Compound, Symmetry, Functional, Result
magnesium gallium nitride (Mg2GaN), R-3m, BEEF-vdW, conventional cell volume (hexagonal axes) 192.6 Å³; number of atoms in the cell 12
Ca4Sn3O10, I4/mmm, DFT (r2SCAN), volume of the conventional unit cell 452.6 Å³; number of atoms in the cell 34
MgCoP, Pnma, DFT (r2SCAN), conventional cell volume 155.8 Å³; number of formula units Z 4
trigonal BaSi2, P-3m1, DFT (PBE), cell volume V (3 atoms) 77.12 Å³